First-principles data

With MACE-MPA-0 (machine-learned potential), we obtain for tetragonal Ge1 Ni1 Pd1 (P4/nmm, tetragonal) a unit cell volume (Z = 2) of 83.81 Å³.
Calculations on Li3BiS3 (R-3) with DFT-r2SCAN yield a unit cell volume (hexagonal axes, Z = 6) of 858.1 Å³.
Calculations on rhombohedral Co2 Cr7 In2 S16 (R3m, rhombohedral) with DFT-HSE06 yield a unit cell volume (hexagonal axes, Z = 3) of 1543 Å³ and a volume per atom of 19.05 Å³.
Calculations on low-cristobalite GaPO₄ with DFT-HSE06 yield a unit cell volume of 356.6 Å³ and a number of formula units Z of 4.
Calculations on CaF2 (Fm-3m) with AM05 yield a unit cell volume of 162.8 Å³ and a number of atoms in the cell of 12.
Calculations on monoclinic Ag13 Zn2 (C2/m, monoclinic) with DFT-r2SCAN yield a unit cell volume of 505.8 Å³, a number of formula units Z of 2 and a volume per atom of 16.86 Å³.
Calculations on trigonal In6 P1 Sb5 (P3m1, trigonal) with DFT-r2SCAN yield a unit cell volume of 403.2 Å³ and a number of atoms in the cell of 12.
With DFT (LDA), we obtain for rhombohedral Al1 H3 Rb3 Sb3 Sc2 (R3, rhombohedral) a unit cell volume (hexagonal axes) of 981.3 Å³ and a number of atoms in the cell of 36.
Calculations on Rb2CaYbBi2 (P-4m2) with r2SCAN+rVV10 yield a unit cell volume of 250.2 Å³ and a number of atoms in the cell of 6.
Calculations on tetragonal Be2 Ge1 Li1 Pb1 (P4/nmm, tetragonal) with PET-MAD-S 1.6 (machine-learned potential) yield a unit cell volume of 167.9 Å³, a number of atoms in the cell of 10 and a volume per atom of 16.79 Å³.
Calculations on monoclinic ordered Sc₄CNSe₀.₅S₁.₅ (C2/m, monoclinic) with DFT-PBEsol yield a unit cell volume of 465.7 Å³ and a number of atoms in the cell of 32.
Calculations on tetragonal ordered Mg₀.₈Zn₀.₂O (I4/mmm, tetragonal) with DFT-r2SCAN yield a unit cell volume (20 atoms) of 187.0 Å³.
With PET-OMat-S (machine-learned potential), we obtain for tetragonal Co1 La2 Ru3 Zn4 (P-4m2, tetragonal) a unit cell volume (Z = 1) of 185.4 Å³.
Calculations on Ag2MnO2(PO4) (C2/m) with r2SCAN+U yield a unit cell volume of 479.2 Å³ and a number of formula units Z of 4.
With DFT-PBEsol, we obtain for Y2CS (R3m) a unit cell volume (hexagonal axes) of 222.3 Å³, a number of formula units Z of 3 and a volume per atom of 18.53 Å³.
With HSE06+D3, we obtain for Sb4Te3Se3 (Cm) a unit cell volume of 557.4 Å³, a number of atoms in the cell of 20 and a volume per atom of 27.87 Å³.
Calculations on Zr4Al (I4/m) with SevenNet-0 (machine-learned potential) yield a unit cell volume (10 atoms) of 217.7 Å³.
Calculations on orthorhombic Au1 Ga2 Y1 (Cmcm, orthorhombic) with DFT-r2SCAN yield a unit cell volume (16 atoms) of 305.1 Å³.
With PET-OMAD-S (machine-learned potential), we obtain for orthorhombic Al2 Mo1 (Cmmm, orthorhombic) a unit cell volume (12 atoms) of 178.0 Å³.
With MACE-MPA-0 (machine-learned potential), we obtain for monoclinic ordered CdS₀.₈Se₀.₂ (Cm, monoclinic) a unit cell volume of 540.6 Å³ and a number of atoms in the cell of 20.
With MS0, we obtain for rhombohedral K1 Li2 Sb1 (R3m, rhombohedral) a unit cell volume (hexagonal axes, Z = 3) of 363.8 Å³ and a volume per atom of 30.32 Å³.
Calculations on Zr6C5 (C2/m) with MACE-MPA-0 (machine-learned potential) yield a unit cell volume (Z = 2) of 316.2 Å³.
With r2SCAN+D3(BJ), we obtain for trigonal S3 Se7 Ti1 Zr4 (P3m1, trigonal) a unit cell volume of 359.7 Å³, a number of formula units Z of 1 and a volume per atom of 23.98 Å³.
With PBE+D3, we obtain for monoclinic B11 Li6 O22 Rb5 (C2, monoclinic) a unit cell volume of 1095 Å³ and a number of formula units Z of 2.